With hybrid DFT (HSE06), we obtain for tetragonal perovskite KNbO₃ a cell volume of 64.53 Å³, a number of formula units Z of 1 and a volume per atom of 12.91 Å³.